With r²SCAN+rVV10 with HSE06 band edges, we obtain for a bilayer with phosphorene on top of gallium selenide an electron barrier from the lower sheet into the upper of -0.432 eV.